Calculated properties

Sr4Ca3Mg in P4/mmm, (101) surface, ending in half a plane of Mg over Sr by r2SCAN → surface energy per unit area 0.51 J/m²
Co3Ni2Al5 in P4/mmm, (101) surface, 11.1 Å film by EAM (force field) → surface energy per unit area 2.65 J/m²